DFT results

InGa2B2As5 (Imm2) | LDA (remark: doubtful: it includes the strain energy of another functional's geometry) | mixing energy relative to InGa4As5 and InB4As5 in the Imm2 structure 58.82 meV per atom